Calculations on Chevrel-phase NdMo6Se8 with r2SCAN+rVV10 yield an ωp (maximum over directions) of 1.77 eV and a plasma frequency spread Δωp (max − min) of 0.86 eV.